V6Zn (space group R-3) | r2SCAN | E_hull: 6 meV atom⁻¹ | energy of cohesion: 4.24 eV atom⁻¹ | density of states at the Fermi level: 1.00 per eV per atom | band value of the electronic specific heat coefficient: 16.59 mJ/(mol K²) | crystallographic density D_x: 6.52 g/cc
Fe2Pd3Cu (space group P4/mmm) | r2SCAN | E_hull: 28 meV atom⁻¹ | energy of cohesion: 4.38 eV atom⁻¹ | density of states at the Fermi level: 0.66 per eV per atom | band value of the electronic specific heat coefficient: 9.36 mJ/(mol K²) | crystallographic density D_x: 10.08 g/cc
Mg2Zn3Al (space group R-3m) | r2SCAN | E_hull: 27 meV atom⁻¹ | energy of cohesion: 2.00 eV atom⁻¹ | density of states at the Fermi level: 0.31 per eV per atom | band value of the electronic specific heat coefficient: 4.32 mJ/(mol K²) | crystallographic density D_x: 4.52 g/cc
Y2InC (space group P6_3/mmc) | r2SCAN | E_hull: 91 meV atom⁻¹ | energy of cohesion: 5.10 eV atom⁻¹ | density of states at the Fermi level: 0.61 per eV per atom | band value of the electronic specific heat coefficient: 5.76 mJ/(mol K²) | crystallographic density D_x: 5.50 g/cc